According to r²SCAN+rVV10, glassy Hf₂₈.₂Sc₁₂.₁O₂₉.₈N₂₉.₈ (remark: a learned potential made the glass) has a density of 8.35 g/cm³.

According to r²SCAN+U, MnInBF₆ in #5 has a density of 3.06 g/cm³.

At the r²SCAN level, InFeMg₃N₄ in #14 shows a density of 4.50 g/cm³ and a cohesive energy of 4.03 eV/atom.

According to r²SCAN, MnAl3 in Pm-3m has a density of 3.81 g/cm³, an energy above competing phases of 30 meV/atom, a cohesive energy of 3.69 eV/atom and a states at Fermi level of 0.41 per eV per atom. When MnAl3 (phase not stated) is measured, the density is 3.896 g/cm³ (X-ray).

According to r²SCAN, ZnTiHfN in #63 has a density of 9.32 g/cm³, an energy above competing phases of -14 meV/atom, a cohesive energy of 5.53 eV/atom and a states at Fermi level of 0.44 per eV per atom.

According to r²SCAN, Cu₂La₂O₂TeSe in #99 has a density of 6.92 g/cm³.

At the r²SCAN level, Pd₂LaO₄ in #88 (ISPIN = 1) shows a density of 7.61 g/cm³, a cohesive energy of 5.12 eV/atom and a states at Fermi level of 0.735 per eV per atom.

According to GGA-PBEsol, Ti₂TaC₃ in #187 has a density of 8.012 g/cm³, a mean distance to the nearest neighbour of 2.202 Å, a lattice constant a of 3.014 Å, a lattice constant c of 16.47 Å and a mean distance from the Ti site to its 6 nearest neighbours of 2.206 Å.

At the r²SCAN level, Sc₂TlPS₂ in #164 shows a density of 4.95 g/cm³, an energy above competing phases of 7 meV/atom and a cohesive energy of 4.86 eV/atom.

According to r²SCAN, V₂Zn₄O₉ in #4 has a density of 4.67 g/cm³, an energy above competing phases of 8 meV/atom and a cohesive energy of 4.79 eV/atom.

According to r²SCAN, RhFeSrAs₂ in #119 has a density of 6.62 g/cm³.

At the r²SCAN level, SrY2ZnO5 in Imm2 shows a density of 5.59 g/cm³, an energy above competing phases of 63 meV/atom and a cohesive energy of 5.98 eV/atom.